Simulation summary

## Au4In7Y3 [C2/m]
r2SCAN results
DOS at the Fermi level (SOC included): 0.31 per eV per atom

## P2S8Zn3 [P-4n2], In substituting for Zn, site 4h at 0 0.5 0.02, in the growth that favours it most
r²SCAN with HSE06 band edges results
remark: further charges may be stable
charge-state +1 formation energy (E_F at the VB maximum): -0.61 eV
charge-state 0 formation energy (E_F at the VB maximum): 1.95 eV
charge-state -1 formation energy (E_F at the VB maximum): 4.33 eV